First-principles data

Compound	Space group	Method	Predicted energy of the 5d–4f luminescence of Ce³⁺ [eV]
CaFe2O4-type monocalcium gallate	-	an estimate of Ce³⁺'s light (r2SCAN+U ΔSCF and a learned potential's force constants, scaled to measurement)	2.48
HeHf2Lu2O7	Fd-3m	an estimate of Ce³⁺'s light (r2SCAN+U ΔSCF and a learned potential's force constants, scaled to measurement)	3.27